| compound | space group | case | functional | result |
|---|---|---|---|---|
| TaLiN2 | I4_1/amd | - | optB86b-vdW | density ρ 8.94 g/cc; formation energy ΔE_cp relative to the most competing phases -63 meV atom⁻¹ |
| Pb2Nb | P6_222 | Mo_Nb center, 16.7% Mo | r²SCAN+rVV10 | near-Fermi-level density of states (DOS, window half-width ≈ 0.4 eV) 0.580 states/eV per atom |